First-principles data

Ba2CuN2 (space group #139) was studied in GGA-PBE, where its unit-cell volume equals 217.8 Å³ and its number of atoms in the cell equals 10.

Within r²SCAN, LiCa3Ni8O16 (space group #6) is found to have a unit-cell volume (Z = 1) of 264.6 Å³.

Within r2SCAN+rVV10, BiScO4 (space group #13) is found to have a unit-cell volume (Z = 2) of 172.7 Å³ and a volume per atom of 14.39 Å³.

Within PET-OMAD-S (machine-learned potential), NbRu2Al (space group #123) is found to have a unit-cell volume (Z = 1) of 57.40 Å³.